Calculated properties

| compound | symmetry | method | result |
|---|---|---|---|
| trigonal Cd<sub>3</sub>Be<sub>3</sub>S<sub>2</sub>Se<sub>4</sub> | P3m1 | B3LYP | conventional cell volume 270.7 Å³; number of atoms in the cell 12 |
| Li2O | Fm-3m | DFT-LDA | conventional cell volume 90.91 Å³; number of formula units Z 4 |